First-principles data

* SnBi4Te7 (P-3m1): DFT-LDA cell volume V (12 atoms) 391.7 Å³
* Al<sub>3</sub>RhGa<sub>2</sub> (Immm): GGA-PBEsol unit cell volume 190.0 Å³, number of formula units Z 2
* BaCaNI (Pmm2): PET-OMAD-S (machine-learned potential) cell volume V (4 atoms) 130.9 Å³
* La<sub>3</sub>Ag<sub>3</sub>Bi<sub>4</sub> (I-43d): GGA-PBEsol cell volume 1081 Å³, number of formula units Z 4, volume per atom 27.02 Å³
* Cs<sub>4</sub>BeAsP (R3m): rSCAN cell volume (hexagonal axes, 21 atoms) 889.4 Å³
* strontium cyanamide (Pnnm): r2SCAN+rVV10 cell volume (Z = 6) 398.2 Å³
* SrAuBi (F-43m): BLYP cell volume (12 atoms) 400.3 Å³
* Li<sub>2</sub>PdIn (F-43m): r2SCAN+rVV10 unit cell volume 254.8 Å³, number of formula units Z 4
* HfPdCu (I4mm): r²SCAN unit-cell volume (6 atoms) 95.41 Å³
* LaYO2I2 (Imma): PBE+D3(BJ) unit cell volume 590.4 Å³, number of formula units Z 4, volume per atom 24.60 Å³
* Au<sub>3</sub>In<sub>2</sub> (P-3m1): r²SCAN volume of the unit cell (5 atoms) 106.3 Å³
* PtAlTe (P21/c): r2SCAN+rVV10 unit-cell volume 249.6 Å³, number of atoms in the cell 12